Computed values

DFT-r2SCAN run on cubic Mn3Ga (Pm-3m, #221) finished: cell volume V = 57.00 Å³, number of formula units Z = 1, volume per atom = 14.25 Å³
optB86b-vdW run on trigonal BiInTe (P-3m1, #164) finished: cell volume V = 432.5 Å³, number of formula units Z = 4